Computed values

1. monoclinic O6RuSr2Tb (space group P21/c), at 600 kelvin: r²SCAN cubic forces at classical thermal displacements percent of harmonic 21, four phonon percent of heat carrying phonons scattering 17, tunnelling percent of conductivity 31
2. tetragonal Ge3W5 (space group I4/mcm), at 300 kelvin: r²SCAN cubic forces at classical thermal displacements percent of harmonic 13, four phonon percent of heat carrying phonons scattering 6, tunnelling percent of conductivity 6
3. trigonal Ba3Cu2O9Ru (space group P-3m1), at 300 kelvin: r²SCAN cubic forces at classical thermal displacements percent of harmonic 21, four phonon percent of heat carrying phonons scattering 17, tunnelling percent of conductivity 23
4. Sr2FeSbO6 (space group P21/c), at 600 K: r2SCAN+U cubic forces at classical thermal displacements percent of harmonic 21, four phonon percent of heat carrying phonons scattering 25, tunnelling percent of conductivity 43
5. GaS2 (space group P-1), at 600 K: r2SCAN+rVV10 cubic forces at classical thermal displacements percent of harmonic 26, four phonon percent of heat carrying phonons scattering 24, tunnelling percent of conductivity 6
6. MnPd3O8 (space group R-3m), at 300 K: r²SCAN cubic forces at classical thermal displacements percent of harmonic 13, four phonon percent of heat carrying phonons scattering 3, tunnelling percent of conductivity 0.00
7. orthorhombic MnO8Sc2Te (space group Cmmm), at 300 kelvin: r2SCAN+U cubic forces at classical thermal displacements percent of harmonic 13, four phonon percent of heat carrying phonons scattering 4, tunnelling percent of conductivity 2
8. rhombohedral Cr3GaMn2S8 (space group R-3m), at 300 kelvin: r²SCAN cubic forces at classical thermal displacements percent of harmonic 17, four phonon percent of heat carrying phonons scattering 5, tunnelling percent of conductivity 2